Simulation summary

Task: estimate the DFT-r2SCAN result for La1 Sb2 Zn2 (space group Cmcm, #63).
Answer: cell volume 487.8 Å³, number of formula units Z 4 and volume per atom 24.39 Å³

Task: estimate the SCAN+rVV10 result for ordered AlP$_{0.5}$Sb$_{0.5}$ (space group Cm, #8).
Answer: unit cell volume 390.1 Å³, number of atoms in the cell 16 and volume per atom 24.38 Å³

Task: estimate the DFT-PBEsol result for ordered MgSb$_{0.5}$As$_{1.5}$ (space group Cmc2$_{1}$, #36).
Answer: cell volume V (24 atoms) 660.6 Å³

Q: What does PET-OMat-S (machine-learned potential) give for CaZnGe (space group P63/mmc)?
A: The cell volume is 130.6 Å³ and the number of atoms in the cell is 6.

Q: What does PET-MAD-S 1.6 (machine-learned potential) give for V3WC4 (space group Pm-3m)?
A: The volume of the conventional unit cell (Z = 1) is 75.32 Å³ and the volume per atom is 9.415 Å³.

Task: estimate the DFT-PBEsol result for Ca1 Te1 (space group P6$_{3}$/mmc, #194).
Answer: volume of the conventional unit cell (Z = 2) 126.1 Å³

Task: estimate the r2SCAN+U result for La2 Ni1 O5 (space group Pc, #7).
Answer: unit cell volume 409.6 Å³, number of formula units Z 4 and volume per atom 12.80 Å³

Q: What does DFT (LDA) give for C15 Au$_{2}$Bi?
A: The cell volume V (Z = 8) is 494.3 Å³.

Task: estimate the vdW-DF-cx result for Ti3V3Pt2 (space group R32).
Answer: volume of the conventional unit cell (hexagonal axes, Z = 3) 348.3 Å³

Q: What does DFT-PBEsol give for Ca1 Cu2 Te2 (space group P$\bar{3}$m1, #164)?
A: The unit cell volume is 115.1 Å³ and the number of formula units Z is 1.

Q: What does HSEsol give for Ba12 S28 Ti1 Zn12 Zr1 (space group I4/m, #87)?
A: The cell volume V is 2543 Å³ and the number of formula units Z is 2.

Task: estimate the DFT-PBEsol result for Ge3 Pt7 Si5 Ti1 (space group Pm, #6).
Answer: cell volume (Z = 1) 247.7 Å³

Task: estimate the rSCAN result for Ge1 Rb2 Se4 Zn1 (space group I$\bar{4}$2m, #121).
Answer: unit cell volume 454.1 Å³, number of formula units Z 2 and volume per atom 28.38 Å³

Q: What does SCAN give for Ba3 Se2 Si1 Te3 (space group P42$_{1}$2, #90)?
A: The volume of the unit cell (36 atoms) is 1260 Å³ and the volume per atom is 35.01 Å³.

Task: estimate the DFT-r2SCAN result for Al2 Cr3 Fe3 O12 (space group R3, #146).
Answer: conventional cell volume (hexagonal axes, Z = 3) 571.2 Å³

Q: What does LAK give for Sc1 Te1 (space group P$\bar{6}$m2, #187)?
A: The unit-cell volume is 52.79 Å³ and the number of formula units Z is 1.